{"compound": "KHgInBr6", "space_group": "P312, #149", "method": "DD-PBE0", "calculated bandgap [eV]": 4.30}
{"compound": "RbScO2", "space_group": "P63/mmc, #194", "method": "hybrid DFT (HSE06)", "calculated bandgap [eV]": 5.09}
{"compound": "LaPdSn", "space_group": "P-62m, #189", "method": "WC", "calculated bandgap [eV]": 0.00}
{"compound": "Na3BiPu2Se6", "space_group": "C2/m, #12", "method": "hybrid DFT (HSE06)", "calculated bandgap [eV]": 2.67}